DFT results

Mg₁₆Zr₇SbO₃₂ (space group P2/m) by r2SCAN meta-GGA -> conventional cell volume 1447 Å³, number of atoms in the cell 112, volume per atom 12.92 Å³